Crystal, Space group, Method, Result
D0a Ni3Nb, -, r2SCAN meta-GGA, cell volume V 96.30 Å³; number of atoms in the cell 8; volume per atom 12.04 Å³
WZrBaO6, "P312, no. 149", CHGNet 0.3.0+D3(BJ) (machine-learned potential), cell volume V (9 atoms) 144.8 Å³